SrMg2Pt (space group Cmcm) was studied in r2SCAN, where its average second-order on-site IFC of Sr atoms equals 55 N/m, its average second-order on-site IFC of Mg atoms equals 67 N/m and its average second-order on-site IFC of Pt atoms equals 76 N/m.
Within r2SCAN, SnCo (space group P6/mmm) is found to have an average second-order on-site IFC of Co atoms of 131 N/m and an average second-order on-site IFC of Sn atoms of 141 N/m.
WScMg2O6 (space group P1) was studied in r2SCAN+U, where its average second-order on-site IFC of Mg atoms equals 165 N/m, its average second-order on-site IFC of Sc atoms equals 262 N/m, its average second-order on-site IFC of W atoms equals 565 N/m and its average second-order on-site IFC of O atoms equals 214 N/m.
TlSbF4 (space group P21/c) was studied in r2SCAN, where its average second-order on-site IFC of Tl atoms equals 29 N/m, its average second-order on-site IFC of Sb atoms equals 310 N/m and its average second-order on-site IFC of F atoms equals 89 N/m.
LaCrO4(OH) (space group P21/c) was studied in r2SCAN, where its average second-order on-site IFC of La atoms equals 165 N/m, its average second-order on-site IFC of Cr atoms equals 1009 N/m, its average second-order on-site IFC of O atoms equals 279 N/m and its average second-order on-site IFC of H atoms equals 277 N/m.
Within r2SCAN, beta-iron monoboride is found to have an average second-order on-site IFC of Fe atoms of 221 N/m and an average second-order on-site IFC of B atoms of 228 N/m.
Within r2SCAN+U, hollandite-type manganese(IV) oxide is found to have an average second-order on-site IFC of Mn atoms of 457 N/m and an average second-order on-site IFC of O atoms of 261 N/m.
Within r2SCAN, PdEuKO3 (space group C2/m) is found to have an average second-order on-site IFC of K atoms of 46 N/m, an average second-order on-site IFC of Eu atoms of 174 N/m, an average second-order on-site IFC of Pd atoms of 340 N/m and an average second-order on-site IFC of O atoms of 147 N/m.
BiAuCaSr (space group F-43m) was studied in r2SCAN+rVV10, where its average second-order on-site IFC of Sr atoms equals 67 N/m, its average second-order on-site IFC of Ca atoms equals 46 N/m, its average second-order on-site IFC of Au atoms equals 13 N/m and its average second-order on-site IFC of Bi atoms equals 73 N/m.
MoInSr2O6 (space group P21/c) was studied in r2SCAN+U, where its average second-order on-site IFC of Sr atoms equals 108 N/m, its average second-order on-site IFC of In atoms equals 279 N/m, its average second-order on-site IFC of Mo atoms equals 490 N/m and its average second-order on-site IFC of O atoms equals 175 N/m.
Within r2SCAN+U, V2CrGaO6 (space group R3) is found to have an average second-order on-site IFC of Ga atoms of 250 N/m, an average second-order on-site IFC of Cr atoms of 333 N/m, an average second-order on-site IFC of V atoms of 303 N/m and an average second-order on-site IFC of O atoms of 217 N/m.
MgNiPdF6 (space group P42nm) was studied in r2SCAN+U, where its average second-order on-site IFC of Mg atoms equals 177 N/m, its average second-order on-site IFC of Ni atoms equals 227 N/m, its average second-order on-site IFC of Pd atoms equals 244 N/m and its average second-order on-site IFC of F atoms equals 120 N/m.
Al3FeZn2O8 (space group R-3m) was studied in r2SCAN+U, where its average second-order on-site IFC of Zn atoms equals 186 N/m, its average second-order on-site IFC of Fe atoms equals 304 N/m, its average second-order on-site IFC of Al atoms equals 314 N/m and its average second-order on-site IFC of O atoms equals 259 N/m.
AgTeO4 (space group P21/c) was studied in r2SCAN, where its average second-order on-site IFC of Ag atoms equals 178 N/m, its average second-order on-site IFC of Te atoms equals 601 N/m and its average second-order on-site IFC of O atoms equals 209 N/m.
CsLiCl2 (space group C2/c) was studied in r2SCAN+rVV10, where its average second-order on-site IFC of Cs atoms equals 27 N/m, its average second-order on-site IFC of Li atoms equals 55 N/m and its average second-order on-site IFC of Cl atoms equals 46 N/m.
Within r2SCAN, Chevrel-phase Mo6YS8 is found to have an average second-order on-site IFC of Y atoms of 52 N/m, an average second-order on-site IFC of Mo atoms of 336 N/m and an average second-order on-site IFC of S atoms of 158 N/m.
apatite-type Os3Ba5O15Cl was studied in r2SCAN, where its average second-order on-site IFC of Ba atoms equals 89 N/m, its average second-order on-site IFC of Os atoms equals 1033 N/m, its average second-order on-site IFC of Cl atoms equals 25 N/m and its average second-order on-site IFC of O atoms equals 235 N/m.
PtLi8O6 (space group R-3) was studied in r2SCAN, where its average second-order on-site IFC of Li atoms equals 92 N/m, its average second-order on-site IFC of Pt atoms equals 630 N/m and its average second-order on-site IFC of O atoms equals 190 N/m.
LiSbS2 (space group C2/c) was studied in r2SCAN, where its average second-order on-site IFC of Li atoms equals 13 N/m, its average second-order on-site IFC of Sb atoms equals 136 N/m and its average second-order on-site IFC of S atoms equals 84 N/m.
RhAsP (space group P21/c) was studied in r2SCAN, where its average second-order on-site IFC of Rh atoms equals 297 N/m, its average second-order on-site IFC of As atoms equals 202 N/m and its average second-order on-site IFC of P atoms equals 233 N/m.
Within r2SCAN+rVV10, K3BiSe3 (space group P213) is found to have an average second-order on-site IFC of K atoms of 32 N/m, an average second-order on-site IFC of Bi atoms of 135 N/m and an average second-order on-site IFC of Se atoms of 69 N/m.
BeSnAsP (space group I212121) was studied in r2SCAN, where its average second-order on-site IFC of Be atoms equals 123 N/m, its average second-order on-site IFC of Sn atoms equals 188 N/m, its average second-order on-site IFC of As atoms equals 171 N/m and its average second-order on-site IFC of P atoms equals 174 N/m.
Rb3AsSe4 (space group Pnma) was studied in r2SCAN+rVV10, where its average second-order on-site IFC of Rb atoms equals 28 N/m, its average second-order on-site IFC of As atoms equals 253 N/m and its average second-order on-site IFC of Se atoms equals 89 N/m.
Ba2CaWN4 (space group Fddd) was studied in r2SCAN, where its average second-order on-site IFC of Ba atoms equals 79 N/m, its average second-order on-site IFC of Ca atoms equals 133 N/m, its average second-order on-site IFC of W atoms equals 813 N/m and its average second-order on-site IFC of N atoms equals 215 N/m.